compound  symmetry  case  functional  remark  result
C6H4Ag2N4  P21/c  mobile electrons  HSE06 + SOC  -  peak thermoelectric power factor per relaxation time at room temperature 6.9 ×10¹⁰ W/(m K² s); peak thermoelectric power factor per relaxation time at 600 K 13 ×10¹⁰ W/(m K² s); peak thermoelectric power factor per relaxation time at 900 K 18 ×10¹⁰ W/(m K² s)
Sr2AuF6  Cmce  -  r2SCAN  -  highest lattice vibrational frequency 484 cm^-1; highest LO phonon frequency at Γ 480 cm^-1; mean vibrational frequency 212 cm^-1; Debye characteristic temperature from the first moment of the phonon spectrum 406 K; largest phonon band gap 30 cm^-1; E_ZPE 39.4 meV/atom
α-quartz SiO2  P3221  Ga on Si's site next to interstitial Cu  PBE0  the host may rearrange around Ga_Si–Cu_i(-2)  transition level (−2/0) above Ev 7.10 eV
Sc2SeS2  Fddd  -  the study of doping limits (r2SCAN+rVV10, against HSE06's band edges)  -  p-type doping limit relative to the valence band maximum 0.33 eV; CBM energy minus n-type Fermi-level pinning energy -0.62 eV
strontium metaborate  P21/c  for T = 300 K  r2SCAN  -  κ_lat 7.8 W/(m K); lattice contribution to thermal conductivity in the isotopically pure limit 7.9 W/(m K); lattice thermal conductivity κL for 100 nm grains 5.4 W/(m K); lattice component of thermal diffusivity 3.4 mm²/s; constant-volume heat capacity 2.31 MJ/(m³ K); anharmonic linewidth/frequency (heat-capacity-weighted, %) 1.0
C11H7NO2  P-1  -  r2SCAN+rVV10  -  computed Eg (direct) 1.98 eV
Zn8Se7S  P-42m  -  HSE06  -  heat of formation -0.88 eV atom⁻¹
4H-SnSe2  P63mc  -  r2SCAN + SOC  The undoped crystal's own electrons and holes change the coefficient by 10 μV/K or more up to 10¹⁸ per cm³ at 600 K and up to 10¹⁹ at 900 K, and the second set's often at heavier doping and lower temperature too. Those values, of which some even have their sign reversed, hang on the gap, and on giving electrons and holes the same relaxation time. r2SCAN usually makes a gap too narrow. HSE06 gives these bands a gap of 1.03 eV  intrinsic electrical conductivity in the a direction divided by the relaxation time at 600 K 0.019 ×10¹⁸ per Ω m s; intrinsic electrical conductivity in the a direction divided by the relaxation time at 900 K 0.34 ×10¹⁸ per Ω m s; undoped electrical conductivity over relaxation time along the c axis at 600 K 0.017 ×10¹⁸ per Ω m s; undoped electrical conductivity over relaxation time along the c axis at 900 K 0.26 ×10¹⁸ per Ω m s
Ti2Bi  I4/mmm  -  LDA  -  electronic density of states near the Fermi level (within about 0.2 eV) 1.125 states/eV per atom
PtNi2Si  I4/mcm  -  SCAN  -  electronic density of states near the Fermi level (within about 0.4 eV) 0.525 states/eV per atom
Au2SbS2  C2/m  -  r2SCAN + SOC  The undoped crystal's own electrons and holes change the coefficient by 10 μV/K or more up to 10¹⁸ per cm³ at 600 K and up to 10¹⁹ at 900 K, and the second set's often at heavier doping and lower temperature too. Those values, of which some even have their sign reversed, hang on the gap, and on giving electrons and holes the same relaxation time. r2SCAN usually makes a gap too narrow. HSE06 gives these bands a gap of 1.18 eV  intrinsic σ/τ at 600 K 0.0097 ×10¹⁸ per Ω m s; intrinsic σ/τ at 900 K 0.19 ×10¹⁸ per Ω m s
alpha-rhodium sesquioxide  -  for T = 600 K  r2SCAN  -  a-axis lattice thermal conductivity 27 W/(m K); LTC along the b-axis 27 W/(m K); κph ∥ c 27 W/(m K)
TbZnPO  R-3m  -  HSE06  4f levels left out  computed Eg (direct) 2.09 eV
tetragonal TiAlN2(001) [rock salt (100)]/cubic KMgF3(100) Schottky contact  -  -  r2SCAN+rVV10 with HSE06 band edges  this method failed a lab check: a barrier's change between two metals on one substrate  barrier height ΦBn 1.57 eV; barrier height ΦBp 8.23 eV
orthorhombic YF3  Pnma  holes  HSE06 + SOC  The holes are so heavy that they may hop rather than move in bands, which the calculation assumes  300 K Seebeck coefficient when doped to 1e+18 carriers per cubic centimeter 823 μV K⁻¹; 300 K Seebeck coefficient when doped to 1e+19 carriers per cubic centimeter 624 μV K⁻¹; 300 K Seebeck coefficient when doped to 1e+20 carriers per cubic centimeter 426 μV K⁻¹; 300 K Seebeck coefficient when doped to 1e+21 carriers per cubic centimeter 232 μV K⁻¹
Ba2SnO2Se2  I4/mmm  -  r2SCAN  -  conduction-band Fröhlich electron–phonon coupling constant 1.08; stabilisation energy of the electron polaron 41 meV; electron effective mass including polaronic renormalisation 0.25 m_e; Fröhlich electron-phonon coupling parameter for holes 2.12; binding energy of the hole polaron 79 meV; m* (hole polaron) 1.3 m_e
Sr2CaMg6  P6/mmm  -  r2SCAN  -  absorption cross section per unit volume of a small sphere in water from 400 to 700 nm 32 μm²/μm³; absorption cross section per unit volume of a small sphere in water from 700 to 1350 nm 3.6 μm²/μm³
tetragonal AlInP2(112) [zincblende (110)]/cubic SiGe(110) heterostructure, coincidence cell 2  -  -  HSE06  not checked against measurements  VBO (film relative to the substrate) -0.92 eV
Co2PtSi4  R-3m  -  r2SCAN  -  mean atoms-in-molecules (AIM) basin volume for Co 12.7 Å3; mean atoms-in-molecules (AIM) basin volume for Pt 20.4 Å3; mean atoms-in-molecules (AIM) basin volume for Si 11.8 Å3
Ru2Be3  P4/mbm  -  r2SCAN  -  position of the reflectivity dip 500 nm; reflectivity at the dip wavelength 44 %
cubic BeTe(100) on top of tetragonal InGaP2(001) [zincblende (100)], coincidence cell 4  -  -  r2SCAN+rVV10  -  shortest interatomic distance across the interface 2.18 Å
Ca5LaAg6  Cmmm  -  r2SCAN  -  elastic stiffness constant C11 70.4 GPa; elastic stiffness constant C12 24.7 GPa; elastic stiffness constant C13 32.2 GPa; elastic stiffness constant C22 73.9 GPa; elastic stiffness constant C23 32.6 GPa; elastic stiffness constant C33 62.1 GPa
ordered Mg0.5Zn0.5O  Pna21  inner-shell 1s electrons of O atoms, reference: IrO2, in space group 136  r2SCAN  -  binding energy relative to the valence band maximum 528.37 eV; XPS binding energy shift -1.63 eV; initial-state shift -3.59 eV; final-state contribution to the core-level shift 1.96 eV
Tl2DyScS4  P2/m  -  r2SCAN  4f levels left out  energy above the convex hull 12 meV/atom; crystallographic density Dx 6.25 g/cm^3; DFT+SOC formation energy -1.619 eV atom⁻¹